Computed values

Q: What does r2SCAN give for Ba₃SrSn₂ [Ibam]?
A: The vibrational entropy S_vib at T = 50 K is 77.4 J/(mol K), the vibrational entropy S_vib at T = 100 K is 160.8 J/(mol K), the vibrational entropy S_vib at T = 200 K is 258.6 J/(mol K), the vibrational entropy S_vib at T = 298 K is 316.8 J/(mol K), the vibrational entropy S_vib at T = 600 K is 421.2 J/(mol K) and the vibrational entropy S_vib at T = 1000 K is 497.4 J/(mol K).

Q: What does r2SCAN give for Ba₆Fe₈S₁₅ [I4/m]?
A: The vibrational entropy S_vib at T = 50 K is 128 J/(mol K), the vibrational entropy S_vib at T = 100 K is 357 J/(mol K), the vibrational entropy S_vib at T = 200 K is 725 J/(mol K), the vibrational entropy S_vib at T = 298 K is 983 J/(mol K), the vibrational entropy S_vib at T = 600 K is 1467 J/(mol K) and the vibrational entropy S_vib at T = 1000 K is 1830 J/(mol K).

Task: estimate the r2SCAN result for Ag₂P₂O₇ [C2/c].
Answer: vibrational entropy S_vib at T = 50 K 25 J/(mol K), vibrational entropy S_vib at T = 100 K 70 J/(mol K), vibrational entropy S_vib at T = 200 K 151 J/(mol K), vibrational entropy S_vib at T = 298 K 218 J/(mol K), vibrational entropy S_vib at T = 600 K 368 J/(mol K) and vibrational entropy S_vib at T = 1000 K 497 J/(mol K)

Q: What does r2SCAN give for Zr₂NiP₂ [P6₃/mmc]?
A: The vibrational entropy S_vib at T = 50 K is 7.0 J/(mol K), the vibrational entropy S_vib at T = 100 K is 32.5 J/(mol K), the vibrational entropy S_vib at T = 200 K is 86.0 J/(mol K), the vibrational entropy S_vib at T = 298 K is 127.5 J/(mol K), the vibrational entropy S_vib at T = 600 K is 208.5 J/(mol K) and the vibrational entropy S_vib at T = 1000 K is 271.0 J/(mol K).

Task: estimate the r2SCAN result for HfRuP [P6̄2m].
Answer: vibrational entropy S_vib at T = 50 K 9.0 J/(mol K), vibrational entropy S_vib at T = 100 K 30.0 J/(mol K), vibrational entropy S_vib at T = 200 K 66.0 J/(mol K), vibrational entropy S_vib at T = 298 K 91.8 J/(mol K), vibrational entropy S_vib at T = 600 K 141.6 J/(mol K) and vibrational entropy S_vib at T = 1000 K 179.1 J/(mol K)

Q: What does r2SCAN give for HfS [I41md]?
A: The vibrational entropy S_vib at T = 50 K is 3.6 J/(mol K), the vibrational entropy S_vib at T = 100 K is 14.8 J/(mol K), the vibrational entropy S_vib at T = 200 K is 37.0 J/(mol K), the vibrational entropy S_vib at T = 298 K is 53.8 J/(mol K), the vibrational entropy S_vib at T = 600 K is 86.4 J/(mol K) and the vibrational entropy S_vib at T = 1000 K is 111.4 J/(mol K).

Task: estimate the r2SCAN result for Hf₂ZrNi₄Bi₄ [I4̄2m].
Answer: vibrational entropy S_vib at T = 50 K 47 J/(mol K), vibrational entropy S_vib at T = 100 K 146 J/(mol K), vibrational entropy S_vib at T = 200 K 301 J/(mol K), vibrational entropy S_vib at T = 298 K 403 J/(mol K), vibrational entropy S_vib at T = 600 K 590 J/(mol K) and vibrational entropy S_vib at T = 1000 K 729 J/(mol K)

Task: estimate the r2SCAN result for SrMgO₂ [Pnma].
Answer: vibrational entropy S_vib at T = 50 K 4.4 J/(mol K), vibrational entropy S_vib at T = 100 K 19.2 J/(mol K), vibrational entropy S_vib at T = 200 K 54.0 J/(mol K), vibrational entropy S_vib at T = 298 K 83.2 J/(mol K), vibrational entropy S_vib at T = 600 K 145.2 J/(mol K) and vibrational entropy S_vib at T = 1000 K 194.4 J/(mol K)

Task: estimate the r²SCAN+rVV10 result for SnSb₄Te₇ [P3̄m1].
Answer: vibrational entropy S_vib at T = 50 K 116 J/(mol K), vibrational entropy S_vib at T = 100 K 274 J/(mol K), vibrational entropy S_vib at T = 200 K 466 J/(mol K), vibrational entropy S_vib at T = 298 K 583 J/(mol K), vibrational entropy S_vib at T = 600 K 791 J/(mol K) and vibrational entropy S_vib at T = 1000 K 943 J/(mol K)
Experimentally, it has a standard entropy of 613 J/(mol K) (298 K, EMF measurements).

Task: estimate the r²SCAN+rVV10 result for indium bismuthide (InBi) [P4/nmm].
Answer: vibrational entropy S_vib at T = 50 K 27.8 J/(mol K), vibrational entropy S_vib at T = 100 K 55.8 J/(mol K), vibrational entropy S_vib at T = 200 K 88.4 J/(mol K), vibrational entropy S_vib at T = 298 K 107.8 J/(mol K), vibrational entropy S_vib at T = 600 K 142.4 J/(mol K) and vibrational entropy S_vib at T = 1000 K 168.0 J/(mol K)

Q: What does r2SCAN give for layered antiperovskite Li₇O₂Br₃?
A: The vibrational entropy S_vib at T = 50 K is 26 J/(mol K), the vibrational entropy S_vib at T = 100 K is 86 J/(mol K), the vibrational entropy S_vib at T = 200 K is 204 J/(mol K), the vibrational entropy S_vib at T = 298 K is 298 J/(mol K), the vibrational entropy S_vib at T = 600 K is 487 J/(mol K) and the vibrational entropy S_vib at T = 1000 K is 636 J/(mol K).

Q: What does r2SCAN give for Li2WO4 [R-3]?
A: The vibrational entropy S_vib at T = 50 K is 14.0 J/(mol K), the vibrational entropy S_vib at T = 100 K is 38.5 J/(mol K), the vibrational entropy S_vib at T = 200 K is 90.3 J/(mol K), the vibrational entropy S_vib at T = 298 K is 135.1 J/(mol K), the vibrational entropy S_vib at T = 600 K is 235.2 J/(mol K) and the vibrational entropy S_vib at T = 1000 K is 318.5 J/(mol K).
Measurements on Li2WO4 (R-3) find a standard entropy of 113 J/(mol K) (trigonal).

Q: What does r²SCAN+rVV10 give for PtSe₂F [P1̄]?
A: The vibrational entropy S_vib at T = 100 K is 46.4 J/(mol K), the vibrational entropy S_vib at T = 200 K is 97.6 J/(mol K), the vibrational entropy S_vib at T = 298 K is 133.2 J/(mol K), the vibrational entropy S_vib at T = 600 K is 200.0 J/(mol K) and the vibrational entropy S_vib at T = 1000 K is 250.4 J/(mol K).

Task: estimate the r²SCAN+rVV10 result for CaYAuTe₃ [P2₁/m].
Answer: vibrational entropy S_vib at T = 50 K 60.0 J/(mol K), vibrational entropy S_vib at T = 100 K 129.6 J/(mol K), vibrational entropy S_vib at T = 200 K 222.0 J/(mol K), vibrational entropy S_vib at T = 298 K 279.6 J/(mol K), vibrational entropy S_vib at T = 600 K 382.8 J/(mol K) and vibrational entropy S_vib at T = 1000 K 459.0 J/(mol K)

Task: estimate the r²SCAN+U result for wurtzite MnO [P63mc].
Answer: vibrational entropy S_vib at T = 50 K 4.8 J/(mol K), vibrational entropy S_vib at T = 100 K 14.4 J/(mol K), vibrational entropy S_vib at T = 200 K 32.6 J/(mol K), vibrational entropy S_vib at T = 298 K 47.6 J/(mol K), vibrational entropy S_vib at T = 600 K 79.0 J/(mol K) and vibrational entropy S_vib at T = 1000 K 103.6 J/(mol K)
Measurements on MnO (Fm-3m) find a standard entropy of 14.3 cal/(mol K) (298 K, nonstoichiometric compound).

Task: estimate the r²SCAN+U result for WO(PO₄) [P2₁2₁2₁].
Answer: vibrational entropy S_vib at T = 50 K 9.8 J/(mol K), vibrational entropy S_vib at T = 100 K 31.5 J/(mol K), vibrational entropy S_vib at T = 200 K 78.4 J/(mol K), vibrational entropy S_vib at T = 298 K 119.7 J/(mol K), vibrational entropy S_vib at T = 600 K 213.5 J/(mol K) and vibrational entropy S_vib at T = 1000 K 294.7 J/(mol K)

Task: estimate the r2SCAN result for PtIn₆Si₂O₉ [Fm3̄m].
Answer: vibrational entropy S_vib at T = 50 K 36 J/(mol K), vibrational entropy S_vib at T = 100 K 122 J/(mol K), vibrational entropy S_vib at T = 200 K 288 J/(mol K), vibrational entropy S_vib at T = 298 K 416 J/(mol K), vibrational entropy S_vib at T = 600 K 688 J/(mol K) and vibrational entropy S_vib at T = 1000 K 905 J/(mol K)

Task: estimate the r²SCAN+rVV10 result for C₇H₇MnN₇O [Cc].
Answer: vibrational entropy S_vib at T = 50 K 34 J/(mol K), vibrational entropy S_vib at T = 100 K 99 J/(mol K), vibrational entropy S_vib at T = 200 K 212 J/(mol K), vibrational entropy S_vib at T = 298 K 304 J/(mol K), vibrational entropy S_vib at T = 600 K 529 J/(mol K) and vibrational entropy S_vib at T = 1000 K 748 J/(mol K)

Task: estimate the r2SCAN result for Be₂SeS [P4̄m2].
Answer: vibrational entropy S_vib at T = 50 K 3.2 J/(mol K), vibrational entropy S_vib at T = 100 K 15.6 J/(mol K), vibrational entropy S_vib at T = 200 K 45.6 J/(mol K), vibrational entropy S_vib at T = 298 K 72.4 J/(mol K), vibrational entropy S_vib at T = 600 K 132.4 J/(mol K) and vibrational entropy S_vib at T = 1000 K 180.8 J/(mol K)

Task: estimate the r2SCAN result for strontium hexafluoroarsenate (Sr(AsF6)2) [I4̄2d].
Answer: vibrational entropy S_vib at T = 50 K 87 J/(mol K), vibrational entropy S_vib at T = 100 K 165 J/(mol K), vibrational entropy S_vib at T = 200 K 296 J/(mol K), vibrational entropy S_vib at T = 298 K 400 J/(mol K), vibrational entropy S_vib at T = 600 K 627 J/(mol K) and vibrational entropy S_vib at T = 1000 K 810 J/(mol K)

Task: estimate the r²SCAN+rVV10 result for TaNSe [R-3m].
Answer: vibrational entropy S_vib at T = 50 K 6.0 J/(mol K), vibrational entropy S_vib at T = 100 K 21.9 J/(mol K), vibrational entropy S_vib at T = 200 K 51.3 J/(mol K), vibrational entropy S_vib at T = 298 K 74.1 J/(mol K), vibrational entropy S_vib at T = 600 K 120.6 J/(mol K) and vibrational entropy S_vib at T = 1000 K 157.5 J/(mol K)

Task: estimate the r2SCAN result for gallium tantalate (GaTaO4) [Pnc2].
Answer: vibrational entropy S_vib at T = 50 K 6.0 J/(mol K), vibrational entropy S_vib at T = 100 K 24.0 J/(mol K), vibrational entropy S_vib at T = 200 K 67.8 J/(mol K), vibrational entropy S_vib at T = 298 K 106.8 J/(mol K), vibrational entropy S_vib at T = 600 K 195.0 J/(mol K) and vibrational entropy S_vib at T = 1000 K 267.6 J/(mol K)

Q: What does r²SCAN+rVV10 give for thallium(I) oxalate (Tl2C2O4) [P2₁/c]?
A: The vibrational entropy S_vib at T = 50 K is 48.0 J/(mol K), the vibrational entropy S_vib at T = 100 K is 100.8 J/(mol K), the vibrational entropy S_vib at T = 200 K is 173.6 J/(mol K), the vibrational entropy S_vib at T = 298 K is 224.0 J/(mol K), the vibrational entropy S_vib at T = 600 K is 330.4 J/(mol K) and the vibrational entropy S_vib at T = 1000 K is 421.6 J/(mol K).

Task: estimate the r²SCAN+U result for CrWO₄ [Cmmm].
Answer: vibrational entropy S_vib at T = 50 K 3.6 J/(mol K), vibrational entropy S_vib at T = 100 K 18.0 J/(mol K), vibrational entropy S_vib at T = 200 K 57.6 J/(mol K), vibrational entropy S_vib at T = 298 K 95.4 J/(mol K), vibrational entropy S_vib at T = 600 K 182.4 J/(mol K) and vibrational entropy S_vib at T = 1000 K 254.4 J/(mol K)